First-principles data

scheelite-type NdAsO$_4$, hole carriers
functional: HSE
Seebeck coefficient S at T = 900 K and doping concentration 1e+18 cm⁻³: 888 μV K⁻¹
Seebeck coefficient S at T = 900 K and doping concentration 1e+19 cm⁻³: 690 μV K⁻¹
Seebeck coefficient S at T = 900 K and doping concentration 1e+20 cm⁻³: 492 μV K⁻¹
Seebeck coefficient S at T = 900 K and doping concentration 1e+21 cm⁻³: 295 μV K⁻¹

cation-ordered wurtzite Zn$_3$WN$_4$, mobile electrons
functional: r2SCAN + spin-orbit coupling
Seebeck coefficient S at T = 900 K and doping concentration 1e+18 cm⁻³: -813 μV K⁻¹
Seebeck coefficient S at T = 900 K and doping concentration 1e+19 cm⁻³: -615 μV K⁻¹
Seebeck coefficient S at T = 900 K and doping concentration 1e+20 cm⁻³: -417 μV K⁻¹
Seebeck coefficient S at T = 900 K and doping concentration 1e+21 cm⁻³: -224 μV K⁻¹

Ag2 Ge1 O3 in P2$_1$2$_1$2$_1$, mobile electrons
functional: r2SCAN + spin-orbit coupling
remark: The undoped crystal's own electrons and holes change the coefficient by 10 μV/K or more up to 10¹⁸ per cm³ at 600 K and up to 10¹⁹ at 900 K, and the second set's often at heavier doping and lower temperature too. Those values hang on the gap, and on giving electrons and holes the same relaxation time. r2SCAN usually makes a gap too narrow. HSE06 gives these bands a gap of 1.29 eV
Seebeck coefficient S at T = 900 K and doping concentration 1e+18 cm⁻³: -245 μV K⁻¹
Seebeck coefficient S at T = 900 K and doping concentration 1e+19 cm⁻³: -250 μV K⁻¹
Seebeck coefficient S at T = 900 K and doping concentration 1e+20 cm⁻³: -160 μV K⁻¹

I2 Nb1 O1 in C2, hole carriers
functional: r2SCAN + spin-orbit coupling
remark: The undoped crystal's own electrons and holes change the coefficient by 10 μV/K or more up to 10¹⁹ per cm³ at 900 K, and the second set's often at heavier doping and lower temperature too. Those values, of which some even have their sign reversed, hang on the gap, and on giving electrons and holes the same relaxation time. r2SCAN usually makes a gap too narrow. HSE06 gives these bands a gap of 1.61 eV
Seebeck coefficient S at T = 900 K and doping concentration 1e+18 cm⁻³: -69 μV K⁻¹
Seebeck coefficient S at T = 900 K and doping concentration 1e+19 cm⁻³: 533 μV K⁻¹
Seebeck coefficient S at T = 900 K and doping concentration 1e+20 cm⁻³: 374 μV K⁻¹
Seebeck coefficient S at T = 900 K and doping concentration 1e+21 cm⁻³: 176 μV K⁻¹

Li10B14O25Cl2 in F23, holes
functional: r2SCAN + spin-orbit coupling
remark: The holes are so heavy that they may hop rather than move in bands, which the calculation assumes
Seebeck coefficient S at T = 900 K and doping concentration 1e+18 cm⁻³: 897 μV K⁻¹
Seebeck coefficient S at T = 900 K and doping concentration 1e+19 cm⁻³: 698 μV K⁻¹
Seebeck coefficient S at T = 900 K and doping concentration 1e+20 cm⁻³: 500 μV K⁻¹
Seebeck coefficient S at T = 900 K and doping concentration 1e+21 cm⁻³: 301 μV K⁻¹

Ba1 Cu1 S3 Sc1 in Cmcm, hole carriers
functional: HSE06 + spin-orbit coupling
Seebeck coefficient S at T = 900 K and doping concentration 1e+18 cm⁻³: 675 μV K⁻¹
Seebeck coefficient S at T = 900 K and doping concentration 1e+19 cm⁻³: 477 μV K⁻¹
Seebeck coefficient S at T = 900 K and doping concentration 1e+20 cm⁻³: 287 μV K⁻¹
Seebeck coefficient S at T = 900 K and doping concentration 1e+21 cm⁻³: 125 μV K⁻¹

Ag1 Rh1 Se2 in R$\bar{3}$m, mobile electrons
functional: HSE06 + spin-orbit coupling
Seebeck coefficient S at T = 900 K and doping concentration 1e+18 cm⁻³: -439 μV K⁻¹
Seebeck coefficient S at T = 900 K and doping concentration 1e+19 cm⁻³: -423 μV K⁻¹
Seebeck coefficient S at T = 900 K and doping concentration 1e+20 cm⁻³: -240 μV K⁻¹
Seebeck coefficient S at T = 900 K and doping concentration 1e+21 cm⁻³: -95 μV K⁻¹

Ag2BiO3 in Pnn2, electrons
functional: r2SCAN + spin-orbit coupling
remark: The undoped crystal's own electrons and holes change the coefficient by 10 μV/K or more up to 10¹⁹ per cm³ at 900 K, and the second set's often at heavier doping and lower temperature too. Those values, of which some even have their sign reversed, hang on the gap, and on giving electrons and holes the same relaxation time. r2SCAN usually makes a gap too narrow. HSE06 gives these bands a gap of 1.50 eV
Seebeck coefficient S at T = 900 K and doping concentration 1e+18 cm⁻³: 78 μV K⁻¹
Seebeck coefficient S at T = 900 K and doping concentration 1e+19 cm⁻³: -478 μV K⁻¹
Seebeck coefficient S at T = 900 K and doping concentration 1e+20 cm⁻³: -360 μV K⁻¹
Seebeck coefficient S at T = 900 K and doping concentration 1e+21 cm⁻³: -163 μV K⁻¹

Ag2In2TeS3 in C2, electrons
functional: r2SCAN + spin-orbit coupling
remark: The undoped crystal's own electrons and holes change the coefficient by 10 μV/K or more up to 10¹⁸ per cm³ at 900 K, and the second set's often at heavier doping and lower temperature too. Those values hang on the gap, and on giving electrons and holes the same relaxation time. r2SCAN usually makes a gap too narrow. HSE06 gives these bands a gap of 1.29 eV
Seebeck coefficient S at T = 900 K and doping concentration 1e+18 cm⁻³: -357 μV K⁻¹
Seebeck coefficient S at T = 900 K and doping concentration 1e+19 cm⁻³: -195 μV K⁻¹
Seebeck coefficient S at T = 900 K and doping concentration 1e+20 cm⁻³: -73 μV K⁻¹

Zn2Sn2Sb3P in C2, holes
functional: r2SCAN + spin-orbit coupling
remark: The undoped crystal's own electrons and holes change the coefficient by 10 μV/K or more up to 10¹⁹ per cm³ at 600 K and up to 10¹⁹ at 900 K, and the second set's often at heavier doping and lower temperature too. Those values, of which some even have their sign reversed, hang on the gap, and on giving electrons and holes the same relaxation time. r2SCAN usually makes a gap too narrow. HSE06 gives these bands a gap of 0.55 eV
Seebeck coefficient S at T = 900 K and doping concentration 1e+18 cm⁻³: -64 μV K⁻¹
Seebeck coefficient S at T = 900 K and doping concentration 1e+19 cm⁻³: 101 μV K⁻¹
Seebeck coefficient S at T = 900 K and doping concentration 1e+20 cm⁻³: 188 μV K⁻¹
Seebeck coefficient S at T = 900 K and doping concentration 1e+21 cm⁻³: 84 μV K⁻¹

Bi1 La3 O6 in R$\bar{3}$, hole carriers
functional: HSE06 + spin-orbit coupling
Seebeck coefficient S at T = 900 K and doping concentration 1e+18 cm⁻³: 739 μV K⁻¹
Seebeck coefficient S at T = 900 K and doping concentration 1e+19 cm⁻³: 540 μV K⁻¹
Seebeck coefficient S at T = 900 K and doping concentration 1e+20 cm⁻³: 341 μV K⁻¹
Seebeck coefficient S at T = 900 K and doping concentration 1e+21 cm⁻³: 132 μV K⁻¹

antifluorite Rb2Se in Fm-3m, holes
functional: r2SCAN + spin-orbit coupling
remark: The holes are so heavy that they may hop rather than move in bands, which the calculation assumes
Seebeck coefficient S at T = 900 K and doping concentration 1e+18 cm⁻³: 861 μV K⁻¹
Seebeck coefficient S at T = 900 K and doping concentration 1e+19 cm⁻³: 663 μV K⁻¹
Seebeck coefficient S at T = 900 K and doping concentration 1e+20 cm⁻³: 464 μV K⁻¹
Seebeck coefficient S at T = 900 K and doping concentration 1e+21 cm⁻³: 266 μV K⁻¹

Ba3 N2 Sb2 Sr3 in P6$_3$/mmc, hole carriers
functional: r2SCAN + spin-orbit coupling
remark: The undoped crystal's own electrons and holes change the coefficient by 10 μV/K or more up to 10¹⁸ per cm³ at 900 K, and the second set's often at heavier doping and lower temperature too. Those values hang on the gap, and on giving electrons and holes the same relaxation time. r2SCAN usually makes a gap too narrow. HSE06 gives these bands a gap of 1.25 eV
Seebeck coefficient S at T = 900 K and doping concentration 1e+18 cm⁻³: 521 μV K⁻¹
Seebeck coefficient S at T = 900 K and doping concentration 1e+19 cm⁻³: 374 μV K⁻¹
Seebeck coefficient S at T = 900 K and doping concentration 1e+20 cm⁻³: 205 μV K⁻¹

Ba1 In2 O4 in P2$_1$/m, hole carriers
functional: r2SCAN + spin-orbit coupling
Seebeck coefficient S at T = 900 K and doping concentration 1e+18 cm⁻³: 882 μV K⁻¹
Seebeck coefficient S at T = 900 K and doping concentration 1e+19 cm⁻³: 684 μV K⁻¹
Seebeck coefficient S at T = 900 K and doping concentration 1e+20 cm⁻³: 486 μV K⁻¹
Seebeck coefficient S at T = 900 K and doping concentration 1e+21 cm⁻³: 289 μV K⁻¹

Sb2SeS2 in Pnma, holes
functional: HSE06 + spin-orbit coupling
Seebeck coefficient S at T = 900 K and doping concentration 1e+18 cm⁻³: 225 μV K⁻¹
Seebeck coefficient S at T = 900 K and doping concentration 1e+19 cm⁻³: 367 μV K⁻¹
Seebeck coefficient S at T = 900 K and doping concentration 1e+20 cm⁻³: 208 μV K⁻¹
Seebeck coefficient S at T = 900 K and doping concentration 1e+21 cm⁻³: 100 μV K⁻¹

TbPO4 in I41/amd, holes
functional: HSE
Seebeck coefficient S at T = 900 K and doping concentration 1e+18 cm⁻³: 874 μV K⁻¹
Seebeck coefficient S at T = 900 K and doping concentration 1e+19 cm⁻³: 676 μV K⁻¹
Seebeck coefficient S at T = 900 K and doping concentration 1e+20 cm⁻³: 478 μV K⁻¹
Seebeck coefficient S at T = 900 K and doping concentration 1e+21 cm⁻³: 283 μV K⁻¹